First-principles data

hybrid DFT (HSE06) run on CuB(S0.25Se0.75)2 (space group I-42d), random substitutional alloy finished: gaps to the conduction edge at other points (near k = (0.23, 0, 1)) = 2.65 eV, gaps to the conduction edge at other points (near k = (0.63, 0, 0)) = 2.78 eV